First-principles data

1. MnBAsO [Pmc21, orthorhombic], at 6 GPa: PBEsol+U maximum spin magnetic moment on a single atom 4.042 Bohr magnetons